DFT results

Compound  Symmetry  Case  Functional  Remark  Result
Gd2AgPtAl8Ge4  C2/m  -  r2SCAN meta-GGA  -  net magnetic moment 0.9 μB/atom
Nb2W3Mo2  C2/m  -  r2SCAN meta-GGA  -  states at the Fermi level per eV per atom of its element (Nb 4d) 0.38; states at the Fermi level per eV per atom of its element (W 5d) 0.34; states at the Fermi level per eV per atom of its element (Mo 4d) 0.36
film of cubic La2O3(110) on cubic BaZrO3(110)  -  -  r2SCAN+rVV10  -  work of separation 1.90 J/m²; shortest distance across 2.06 Å; interface dipole -1.77 eV
film of B1 KF(100) on tetragonal Rb2HgO2(110), lattice match 2  -  -  r2SCAN+rVV10  -  work of separation 0.274 J/m²; shortest distance across 2.88 Å; interface dipole -0.0959 eV
La2AuAs2O  C2/m  -  r2SCAN + SOC  The undoped crystal's own electrons and holes change the coefficient by 10 μV/K or more up to 10¹⁹ per cm³ at 300 K, up to 10²⁰ at 600 K and up to 10²⁰ at 900 K, and the second set's often at heavier doping and lower temperature too. Those values, of which some even have their sign reversed, hang on the gap, and on giving electrons and holes the same relaxation time. r2SCAN usually makes a gap too narrow. HSE06 gives these bands a gap of 0.27 eV  undoped Seebeck coefficient (300 K) -70 μV/K; undoped Seebeck coefficient (600 K) -25 μV/K; undoped Seebeck coefficient (900 K) -1 μV/K
Sb4(P2Se6)3  P2_1/c  -  r2SCAN+rVV10  -  mean Bader basin volume (Sb) 23.4 Å³; mean Bader basin volume (P) 14.7 Å³; mean Bader basin volume (Se) 31.4 Å³
Pb2CrTaO6  Fm-3m  -  r2SCAN+U shifted to the HSE06 gap  -  refractive index at long wavelengths 2.45; electronic permittivity 5.98; refractive index at 589 nm 2.54; Abbe number 23; onset of direct absorption at 1 per μm 4.18 eV; theoretical onset above band gap 0.53 eV
Ba3Ca3As4P2  P-62m  -  r2SCAN+rVV10  -  energy above hull 65 meV/atom; cohesive energy 3.95 eV/atom; density 4.09 g/cm³
AmTiSbO6  P312  -  r2SCAN meta-GGA  -  mean Bader charge (Am) 2.25 e; mean Bader charge (Ti) 2.35 e; mean Bader charge (Sb) 3.07 e; mean Bader charge (O) -1.28 e
(101)-oriented DyCoGa5 surface  P4/mmm  outermost layer a half layer of Dy, subsurface Ga  r2SCAN meta-GGA  -  outer atoms move out from slab middle (Dy) -0.07 Å
Co2AlGe2  P-3m1  -1% biaxial strain in the (0001) plane  HSE06 hybrid DFT  -  lowest optical phonon at the zone centre (negative if imaginary) 162.7 cm⁻¹
1L-ScOBr/1L-PtSe2  -  -  r2SCAN+rVV10 with HSE06 band edges  this method failed a lab check: barrier for holes  hole barrier from the lower sheet into the upper 2.27 eV
NiSi on CdZnTe2(001)  -  -  r2SCAN meta-GGA  -  interface energy 1.33 J/m²
MgMoF6  C2/m  -  r2SCAN+U+rVV10  -  Neel temperature 2.3 K; mean field temperature 3.3 K; Curie Weiss temperature -4.2 K; magnon bandwidth 1.0 meV; fastest magnon speed 0.54 km/s; slowest magnon speed 0.24 km/s
AgMnSnTe3  P2_1/m  -  r2SCAN+rVV10  -  magnetisation 0.29 T; spin polarisation at Fermi level 53 %
V5MnSi2  P-4m2  -  r2SCAN meta-GGA  -  theoretical band gap 0.0 eV